Simulation summary

scandium magnesium antimonide Sc6MgSb2 [P-62m]; r²SCAN; states at the Fermi level per eV per atom of its element (Sc 3d): 0.97; states at the Fermi level per eV per atom of its element (Sb 5s): 0.003; states at the Fermi level per eV per atom of its element (Sb 5p): 0.035
RbLiTeO4 [I-4]; r²SCAN; mean electron effective mass: 0.73 electron masses
AgRuTeO6 [P-31c], at 300 K; r²SCAN; frequency below which heat is carried (50%): 62 cm-1; frequency below which heat is carried (90%): 252 cm-1
lithium scandium titanium nitride LiSc2Ti2N5 [P-1]; HSE; calculated least direct gap: 2.43 eV; density: 4.28 g/cm³; energy above competing phases: 24 meV/atom
MgHg4STe4 [Imm2]; SOGGA11; volume: 36 Å³ per atom
CuAlSeTe [Cc], (010) surface, 8.2 Å film; GGA-PBEsol; surface ionization energy: 5.2 eV
GaSiSbSe [R3m]; r2SCAN+rVV10; exfoliation energy: 15.6 meV/Å²
GeO [P212121]; r2SCAN+rVV10; formation energy: -1.2 eV per atom [experiment: GeO (phase not stated): formation enthalpy = -62.6 kcal/mol, or -1.36 eV/atom (298.15 K, brown form)]
intermetallic Y5Ir3 [P63/mcm], neutral Ir-site vacancy (VIr), Ir-rich; r²SCAN; unrelaxed formation energy: 2.63 eV; change of net moment: 0.2 μB
potassium zinc oxide K2Zn6O7 [P42/mnm]; r2SCAN+SOC; valence spin splitting: 0.00 meV; valence spin splitting coefficient α: 0.00 eV Å; conduction spin splitting: 0.00 meV; conduction spin splitting coefficient α: 0.00 eV Å
barium thorium iridium silicide BaThIr2Si6 [P4mm]; r²SCAN; density: 8.28 g/cm³; energy above competing phases: 38 meV/atom; cohesive energy: 5.74 eV/atom; states at Fermi level: 0.35 per eV per atom
PbO-type FeSe, at 300 K; r2SCAN+rVV10; frequency below which heat is carried (50%): 45 cm-1; frequency below which heat is carried (90%): 180 cm-1
intermetallic MgAg2Au6 [C2/m]; r²SCAN; plasma frequency: 7.79 eV; rms Fermi velocity: 12.6 ×10⁵ m/s; resistivity times mean free path: 10.5 ×10⁻¹⁶ Ω m²; lowest plasma frequency: 7.65 eV; highest plasma frequency: 7.88 eV; resistivity times mean free path along best axis: 10.3 ×10⁻¹⁶ Ω m²
Eu3IrO7 [Cmcm]; r²SCAN; formation energy: -2.5 eV per atom
AlAs3O9 [Cc]; r²SCAN; elastic constant (C11): 114 GPa; elastic constant (C12): 51.2 GPa; elastic constant (C13): 23.4 GPa; elastic constant (C22): 135 GPa; elastic constant (C23): 40.8 GPa; elastic constant (C33): 91.6 GPa
intermetallic Sc3ZrCu2 [P4mm]; r²SCAN; net magnetic moment: 0.2 μB per atom